First-principles data

[r²SCAN+rVV10] rock-salt GaTe in Fm-3m: cell volume = 197.7 Å³, number of formula units Z = 4, volume per atom = 24.71 Å³
[WC] Ga3P2As in P3m1: cell volume (6 atoms) = 128.2 Å³, volume per atom = 21.37 Å³